formula	symmetry	case	theory	remark	result
Hf4Au4InGa3	P-43m	-	DFT-r2SCAN	-	lowest optical-branch frequency at the BZ center (negative for an imaginary mode) 82.78 1/cm
YTi2Rh3	P4/mmm	-	DFT-PBEsol	-	lowest optical-branch frequency at the BZ center (negative for an imaginary mode) 72.57 1/cm
CsTlIn2Cl4	P2/m	-	SevenNet-0 (machine-learned potential)	-	lowest optical-branch frequency at the BZ center (negative for an imaginary mode) -39.76 1/cm
ZnO	P3m1	-	DFT-PBEsol	-	lowest optical-branch frequency at the BZ center (negative for an imaginary mode) 55.19 1/cm
Al4SbP3	P2_1	-	PET-OMAD-S+D3(BJ) (machine-learned potential)	-	lowest optical-branch frequency at the BZ center (negative for an imaginary mode) 71.99 1/cm
BaAg2ZnSi	Imm2	-	PET-MAD-S 1.6 (machine-learned potential)	-	lowest optical-branch frequency at the BZ center (negative for an imaginary mode) 29.98 1/cm
La2PdCuGe2	P-6m2	-	DFT-PBEsol	-	lowest optical-branch frequency at the BZ center (negative for an imaginary mode) 23.01 1/cm
Mg2BN2Cl	C2/c	-	DFT-r2SCAN	-	lowest optical-branch frequency at the BZ center (negative for an imaginary mode) 66.55 1/cm; mean electronic dielectric constant ε∞ 3.173; directionally averaged long-wavelength refractive index 1.781
TiGe	Cmmm	on the lattice of TiSi	DFT-HSE06	-	lowest optical-branch frequency at the BZ center (negative for an imaginary mode) 108.7 1/cm
NaCa2TaO5	Immm	-	r2SCAN+D3(BJ)-ATM	-	lowest optical-branch frequency at the BZ center (negative for an imaginary mode) -101.4 1/cm; mean electronic dielectric constant ε∞ 3.663; directionally averaged long-wavelength refractive index 1.914
Sn3Si5GeC3	Cm	-	DFT-r2SCAN	-	lowest optical-branch frequency at the BZ center (negative for an imaginary mode) 103.0 1/cm
Cd4SSeTe2	P3m1	-	DFT-PBEsol	-	lowest optical-branch frequency at the BZ center (negative for an imaginary mode) 23.21 1/cm
In2SnPb	I-4m2	+2% uniaxial strain along [010], other dimensions held	DFT (LDA)	-	lowest optical-branch frequency at the BZ center (negative for an imaginary mode) 52.49 1/cm
BaPdAlSi2	I4mm	-	DFT-PBEsol	-	lowest optical-branch frequency at the BZ center (negative for an imaginary mode) 87.06 1/cm
Ge6SSeTe4	P3m1	-	rVV10	-	lowest optical-branch frequency at the BZ center (negative for an imaginary mode) 28.20 1/cm
VNbMoP3	R3	+0.8% biaxial strain in the (0001) plane	DFT-HSE06	-	lowest optical-branch frequency at the BZ center (negative for an imaginary mode) 207.7 1/cm
V5NiSi2	P-4m2	-	DFT-PBEsol	-	lowest optical-branch frequency at the BZ center (negative for an imaginary mode) 156.6 1/cm
VPtAl2	P4/mmm	-	DFT-PBEsol	-	lowest optical-branch frequency at the BZ center (negative for an imaginary mode) 124.2 1/cm; ρab (phonon-limited, 300 K) 15.53 μΩ·cm; ρc (phonon-limited, 300 K) 16.93 μΩ·cm; electron-phonon interaction constant lambda 0.244; electronic mean free path at T = 300 K 7.815 nm
FeCoSi2	P4/mmm	-	MACE-MPA-0 (machine-learned potential)	-	lowest optical-branch frequency at the BZ center (negative for an imaginary mode) 222.8 1/cm
CdSbP	C2	+1.5% uniaxial strain along [100]	DFT (LDA)	-	lowest optical-branch frequency at the BZ center (negative for an imaginary mode) 46.71 1/cm
Ti3MoCuNi	I4/mmm	+2% biaxial strain in the (110) plane	EAM (force field)	doubtful: it relaxed to a cell whose proportions differ from the given one's by over 8%	lowest optical-branch frequency at the BZ center (negative for an imaginary mode) 73.17 1/cm
CuSeO3	P-1	on the lattice of AgSeO3	rVV10	-	lowest optical-branch frequency at the BZ center (negative for an imaginary mode) 64.14 1/cm
InGaAsSb	R3m	-	DFT-r2SCAN	-	lowest optical-branch frequency at the BZ center (negative for an imaginary mode) 31.68 1/cm
tetragonal PbTiO3	P4mm	-	DFT-r2SCAN	-	lowest optical-branch frequency at the BZ center (negative for an imaginary mode) 98.85 1/cm